Computed values

- Ba2ZrSe2S2 [I4/mmm]: r²SCAN+rVV10 electron effective mass mn* (density of states) 0.96 m₀, Nc at 300 K 2.3e+19 per cm³, energy of the next conduction band above the lowest one 0.82 eV, hole mass 0.88 m₀, m*_DOS,h 2.5 m₀, valence-band effective DOS at 300 K 9.9e+19 per cm³